DFT results

- LaNi4Ge2(101) (space group I4/mcm), film thickness 7.8 Å: HSE06 density of states N(E) averaged over approximately EF ± 0.2 eV 0.470 states/eV per atom
- Mg2Pd3Au3 (space group P21/m), 2 + 2 superlattice: r2SCAN ΔHf -0.47 eV per atom
- amorphous O-Al-Hf (25 at.% Al and 12.5 at.% Hf, balance O), C_O center, site-averaged: HSE06 (remark: this method failed its lab check; a learned potential made the glass) (2+/1+) CTL above the VBM 2.78 eV, (2+/1+) CTL below the CBM 2.95 eV, (1+/0) CTL above the VBM 3.05 eV, (1+/0) CTL below the CBM 2.68 eV, (0/1−) CTL above the VBM 3.58 eV, (0/1−) CTL below the CBM 2.15 eV
- SrCaZnSi3 (space group Fmmm): r2SCAN worst-axis ρ0λ 43.5 ×10⁻¹⁶ Ω m²
- Cs2PdH4(201) (space group P42/mnm), outermost layer H, subsurface half a plane of Cs, H and Pd: r2SCAN+rVV10 vertical relaxation of surface hydrogen (negative towards the centre of the slab) -0.12 angstrom
- Sr5RhAu2 (space group C2/c): r2SCAN Sr-4d N(EF) per eV per Sr atom 0.53, Rh-4d N(EF) per eV per Rh atom 0.18, Au-5d N(EF) per eV per Au atom 0.029
- BiMg2O2(PO4) (space group Cmcm), Va_O (q = 0) center, Wyckoff position 8e at (0.17, 0, 0), O-rich limit: r2SCAN defect formation energy (no ionic relaxation) 5.07 eV, net moment change 0.0 μ_B
- Ba15GdMgSc15O40 (space group P1): r2SCAN modulus of rigidity (G) 53 GPa, modulus of elasticity in tension 137 GPa
- MgS (space group P63mc): r2SCAN vibrational free energy at 50 K 46 meV atom⁻¹, vibrational free energy at 100 K 44 meV atom⁻¹, vibrational free energy at 200 K 31 meV atom⁻¹, vibrational free energy at 298 K 10 meV atom⁻¹, vibrational free energy at 600 K -97 meV atom⁻¹, vibrational free energy at 1000 K -296 meV atom⁻¹
- InSe (0001) (R3m)/Nd2O2Se (0001) (P-3m1) junction: r2SCAN+rVV10 work of separation W_sep 0.44 J m-2, shortest interfacial contact distance 3.35 angstrom, potential step due to the interface dipole -0.23 eV
- CaInCr2O8 (space group I-4m2): r2SCAN+U atomic volume 12.9 Å³ per atom
- C9H6FNO3S (space group P-1): r2SCAN+rVV10 EFG tensor eigenvalue Vzz for N 12.1 ×10²¹ V/m², ηQ(N) 0.73, size of the N NMR quadrupolar coupling CQ 6.00 MHz, position of the highest-frequency peak in the nitrogen NQR spectrum 5.59 MHz, EFG tensor eigenvalue Vzz for S 10.4 ×10²¹ V/m², ηQ(S) 0.31